DFT results

Within r2SCAN meta-GGA, amorphous Fe63B24Nb13 (remark: a learned potential made the glass; this method failed its lab check) is found to have a vibrational thermal conductivity at 300 K of 0.75 W/(m K). Within r2SCAN meta-GGA, a-Fe7Co2B (remark: a learned potential made the glass; some cells are partly ordered; this method failed its lab check) is found to have a vibrational thermal conductivity at 300 K of 0.99 W/(m K). Within r2SCAN meta-GGA, a-CoFeB (atomic ratio Co:Fe:B = 75:11:14) (remark: a learned potential made the glass; this method failed its lab check) is found to have a vibrational thermal conductivity at 300 K of 0.96 W/(m K). Within r2SCAN meta-GGA, amorphous Co75B19C6 (remark: a learned potential made the glass; this method failed its lab check) is found to have a vibrational thermal conductivity at 300 K of 0.86 W/(m K). Within r2SCAN meta-GGA, a-FeZrSi (atomic ratio Fe:Zr:Si = 72:13:15) (remark: a learned potential made the glass; this method failed its lab check) is found to have a vibrational thermal conductivity at 300 K of 0.74 W/(m K).